{"compound": "GaAlS₂Te", "space_group": "Pmm2", "system": "(2,2) superlattice", "method": "DSH", "lowest photon energy hν with α ≥ 10 μm⁻¹ [eV]": 4.076, "power reflection coefficient at 589 nm [%]": 16.91, "index of refraction at 589 nm": 2.397, "extinction coefficient at 589 nm": 0.000, "index of refraction at 193 nm": 2.956, "extinction coefficient at 193 nm": 1.534}
{"compound": "Bi2S3", "space_group": "P21/m", "method": "r2SCAN+D4", "lowest photon energy hν with α ≥ 10 μm⁻¹ [eV]": 2.153, "power reflection coefficient at 589 nm [%]": 39.69, "index of refraction at 589 nm": 4.367, "extinction coefficient at 589 nm": 0.398, "index of refraction at 193 nm": 0.981, "extinction coefficient at 193 nm": 1.497}
{"compound": "cubic AlLaO₃", "space_group": "Pm-3m", "method": "rSCAN", "lowest photon energy hν with α ≥ 10 μm⁻¹ [eV]": 5.160, "power reflection coefficient at 589 nm [%]": 13.05, "index of refraction at 589 nm": 2.131, "extinction coefficient at 589 nm": 0.000, "index of refraction at 193 nm": 2.174, "extinction coefficient at 193 nm": 0.777, "experiment": "AlLaO3 (phase not stated): refractive index = 4.98 (at 299792 nm, at 1 THz)"}
{"compound": "Y₂S₃", "space_group": "Fddd", "system": "keeping the Sc₂S₃ lattice", "method": "HSE06", "lowest photon energy hν with α ≥ 10 μm⁻¹ [eV]": 2.827, "power reflection coefficient at 589 nm [%]": 22.80, "index of refraction at 589 nm": 2.828, "extinction coefficient at 589 nm": 0.000, "index of refraction at 193 nm": 2.667, "extinction coefficient at 193 nm": 1.126, "experiment": "unstrained Y2S3 (P21/m): refractive index = 2.61 (at 589 nm)"}
{"compound": "BiAsSb₂S₃Te₃", "space_group": "Pm", "system": "keeping the ScBiSb₂S₃Te₃ lattice", "method": "HSE06+D3(BJ)", "remark": "doubtful", "lowest photon energy hν with α ≥ 10 μm⁻¹ [eV]": 1.329}
{"compound": "TlScSe₂O₈", "space_group": "P-3m1", "method": "r2SCAN", "lowest photon energy hν with α ≥ 10 μm⁻¹ [eV]": 5.092, "power reflection coefficient at 589 nm [%]": 8.757, "index of refraction at 589 nm": 1.841, "extinction coefficient at 589 nm": 0.000, "index of refraction at 193 nm": 1.875, "extinction coefficient at 193 nm": 0.793}
{"compound": "Bi₂OS₂", "space_group": "Cmc2₁", "method": "evGW0@PBEsol", "lowest photon energy hν with α ≥ 10 μm⁻¹ [eV]": 2.627, "power reflection coefficient at 589 nm [%]": 33.04, "index of refraction at 589 nm": 3.704, "extinction coefficient at 589 nm": 0.004, "index of refraction at 193 nm": 1.318, "extinction coefficient at 193 nm": 2.090}
{"compound": "Rb₂GeClBr₃", "space_group": "Immm", "system": "keeping the Cs₂GeClBr₃ lattice", "method": "HSE06", "lowest photon energy hν with α ≥ 10 μm⁻¹ [eV]": 2.353, "index of refraction at 589 nm": 2.307, "index of refraction at 193 nm": 1.323, "extinction coefficient at 193 nm": 0.690}
{"compound": "ScBi₂YO₆", "space_group": "P1", "method": "OFR2", "lowest photon energy hν with α ≥ 10 μm⁻¹ [eV]": 3.126, "power reflection coefficient at 589 nm [%]": 19.58, "index of refraction at 589 nm": 2.587, "extinction coefficient at 589 nm": 0.000, "index of refraction at 193 nm": 2.127, "extinction coefficient at 193 nm": 1.869}
{"compound": "Zn₃Hg₂CdSe₆", "space_group": "Pmm2", "method": "r2SCAN", "lowest photon energy hν with α ≥ 10 μm⁻¹ [eV]": 2.201, "power reflection coefficient at 589 nm [%]": 27.48, "index of refraction at 589 nm": 3.164, "extinction coefficient at 589 nm": 0.335, "index of refraction at 193 nm": 1.873, "extinction coefficient at 193 nm": 1.746}
{"compound": "CuNaC₂", "space_group": "P4/mmm", "method": "r2SCAN0", "lowest photon energy hν with α ≥ 10 μm⁻¹ [eV]": 3.775, "power reflection coefficient at 589 nm [%]": 11.44, "index of refraction at 589 nm": 2.022, "extinction coefficient at 589 nm": 0.000, "index of refraction at 193 nm": 1.699, "extinction coefficient at 193 nm": 0.880}
{"compound": "Pb₃Te₂Br₂", "space_group": "C2/m", "method": "PBEsol", "lowest photon energy hν with α ≥ 10 μm⁻¹ [eV]": 1.689, "power reflection coefficient at 589 nm [%]": 48.75, "index of refraction at 589 nm": 4.862, "extinction coefficient at 589 nm": 1.893, "index of refraction at 193 nm": 1.133, "extinction coefficient at 193 nm": 1.177}
{"compound": "Cu₂BaSe₂", "space_group": "Pnma", "method": "GW (G0W0 from r2SCAN)", "lowest photon energy hν with α ≥ 10 μm⁻¹ [eV]": 2.178, "power reflection coefficient at 589 nm [%]": 30.23, "index of refraction at 589 nm": 3.387, "extinction coefficient at 589 nm": 0.416, "index of refraction at 193 nm": 2.440, "extinction coefficient at 193 nm": 1.769}
{"compound": "Be₂SeTe", "space_group": "I-42d", "method": "r2SCAN", "lowest photon energy hν with α ≥ 10 μm⁻¹ [eV]": 4.450, "power reflection coefficient at 589 nm [%]": 20.88, "index of refraction at 589 nm": 2.683, "extinction coefficient at 589 nm": 0.000, "index of refraction at 193 nm": 2.603, "extinction coefficient at 193 nm": 2.885}
{"compound": "Cd₂ScLaCs₂S₆", "space_group": "C2/m", "system": "(1,1) superlattice", "method": "SOGGA", "lowest photon energy hν with α ≥ 10 μm⁻¹ [eV]": 2.797, "power reflection coefficient at 589 nm [%]": 21.76, "index of refraction at 589 nm": 2.749, "extinction coefficient at 589 nm": 0.000, "index of refraction at 193 nm": 2.048, "extinction coefficient at 193 nm": 1.594}
{"compound": "alpha-quartz SiO₂", "system": "+2.4% shear, axes [11-20] and [0001]", "method": "HLE17", "lowest photon energy hν with α ≥ 10 μm⁻¹ [eV]": 8.911, "power reflection coefficient at 589 nm [%]": 3.633, "index of refraction at 589 nm": 1.471, "extinction coefficient at 589 nm": 0.000, "index of refraction at 193 nm": 1.573, "extinction coefficient at 193 nm": 0.000, "experiment": "unstrained SiO2 (quartz, P3121): refractive index = 1.55 (average index)"}